DFT results

With r2SCAN+U, we obtain for the lithium manganese zirconium oxide Li2MnZrO4 (space group I-4m2) a total spin moment of 0.00 μB per formula unit.